| crystal | symmetry | case | functional | remark | scalar surface stress ½ Tr f (positive if tensile) [N/m] |
|---|---|---|---|---|---|
| cobalt chromate (CoCrO4) | Cmcm | (112) slab, outermost layer O, subsurface O, O and CrO | r²SCAN+U | - | 0.6 |
| Ti5S8 | C2/m | (20-1) surface, ending in half a plane of Ti over 4 S | r2SCAN | - | -0.5 |
| SrPd3O4 | Pm-3n | (110) slab, outermost layer a half layer of SrO2, subsurface Pd | r2SCAN | - | 2.3 |
| TiNi2Cu | Pmmn | (001) slab, outermost layer 2 Ni, subsurface Cu | r2SCAN | - | 1.5 |
| Y2CSe | R-3m | (10-11) slab, outermost layer a half layer of Se, subsurface Y | r2SCAN | - | 1.3 |
| GeTaS3 | Pnma | (101) slab, outermost layer Ge, subsurface S and S | r²SCAN+rVV10 | - | 0.2 |
| Mg2Ni3Ga | R-3m | (0001) slab, outermost layer a half layer of Ga, subsurface Mg | r2SCAN | - | 2.2 |
| DyP5 | P2_1/m | (10-1) slab, outermost layer P, subsurface DyP2 | r2SCAN | 4f levels left out | 1.1 |
| Hf3NbC4 | R-3m | (0001) slab, outermost layer a half layer of Nb, subsurface C | r2SCAN | - | -2.1 |
| ScHfAu2Ga2 | P-6m2 | (0001) slab, outermost layer a half layer of Sc, subsurface Au | r2SCAN | - | -0.6 |
| AgGaTe2 | I-42d | (110) surface, ending in Te over AgGa | r²SCAN+rVV10 | - | 0.7 |
| MoCoP | Pnma | (210) slab, outermost layer P, subsurface Mo | r2SCAN | - | 2.8 |
| Sr2Au3GaAl4 | P-4m2 | (112) slab, outermost layer AuAl, subsurface Sr2AuGaAl2 | r2SCAN | - | 0.9 |
| Cu5Zn2Ga2 | C2/m | (31-2) slab, outermost layer Cu5Zn2Ga2, subsurface Cu5Zn2Ga2 | r2SCAN | - | 2.2 |
| MnNi5 | Cmmm | (131) slab, outermost layer MnNi5, subsurface MnNi5 | r2SCAN | - | 1.7 |
| Sr2Ca(BO3)2 | C2/m | (20-1) slab, outermost layer O, subsurface B | r2SCAN | - | 1.4 |
| BaHgSn | P6_3/mmc | (0001) slab, outermost layer a half layer of Ba, subsurface HgSn | r2SCAN | - | -0.2 |
| stannous sulfate (SnSO4) | Pnma | (001) slab, outermost layer 2 O, subsurface Sn and S | r²SCAN+rVV10 | - | -0.2 |
| Ho2ReB6 | Pbam | (100) slab, outermost layer B, subsurface a half layer of B and Ho | r2SCAN | - | 1.3 |
| iron chromium sulfide (FeCr2S4) | C2/m | (100) slab, outermost layer a half layer of Fe, subsurface 2 S | r2SCAN | - | -0.3 |
| barium calcium tungstate (Ba2CaWO6) | I4/m | (001) slab, outermost layer a half layer of Ba, subsurface O | r2SCAN | - | -0.5 |
| EuUI6 | C2/c | (110) slab, outermost layer I, subsurface Eu | r²SCAN+rVV10 | - | 0.0 |
| ordered CdSnAs1.5P0.5 | C2 | (100) slab, outermost layer a half layer of As, subsurface CdSn | r²SCAN+rVV10 | - | 1.1 |
| Sr5Al9 | R-3m | (01-12) slab, outermost layer Al, subsurface Sr | r2SCAN | - | 1.0 |